Computed values

With PBEsol, we obtain for rocksalt HK a unit cell volume of 176.0 Å³ and a number of atoms in the cell of 8.